Calculated properties

Calculations on CuGaTeS [I212121] with r2SCAN yield an isochoric molar heat capacity at 50 K of 33.2 J/(mol K), an isochoric molar heat capacity at 100 K of 63.6 J/(mol K), an isochoric molar heat capacity at 200 K of 86.8 J/(mol K), an isochoric molar heat capacity at 298 K of 93.6 J/(mol K), an isochoric molar heat capacity at 600 K of 98.0 J/(mol K) and an isochoric molar heat capacity at 1000 K of 99.2 J/(mol K).

Calculations on Sr2ScMoO6 [P2_1/c, No. 14] with r2SCAN+U yield an isochoric molar heat capacity at 50 K of 36 J/(mol K), an isochoric molar heat capacity at 100 K of 93 J/(mol K), an isochoric molar heat capacity at 200 K of 166 J/(mol K), an isochoric molar heat capacity at 298 K of 201 J/(mol K), an isochoric molar heat capacity at 600 K of 235 J/(mol K) and an isochoric molar heat capacity at 1000 K of 244 J/(mol K).

Calculations on Gd3NiAlS7 [P6_3, No. 173] with r2SCAN yield an isochoric molar heat capacity at 50 K of 71 J/(mol K), an isochoric molar heat capacity at 100 K of 162 J/(mol K), an isochoric molar heat capacity at 200 K of 244 J/(mol K), an isochoric molar heat capacity at 298 K of 271 J/(mol K), an isochoric molar heat capacity at 600 K of 292 J/(mol K) and an isochoric molar heat capacity at 1000 K of 296 J/(mol K).

Calculations on SrCo(SeO4)2 [R-3, No. 148] with r2SCAN+U yield an isochoric molar heat capacity at 50 K of 50 J/(mol K), an isochoric molar heat capacity at 100 K of 110 J/(mol K), an isochoric molar heat capacity at 200 K of 182 J/(mol K), an isochoric molar heat capacity at 298 K of 222 J/(mol K), an isochoric molar heat capacity at 600 K of 272 J/(mol K) and an isochoric molar heat capacity at 1000 K of 288 J/(mol K).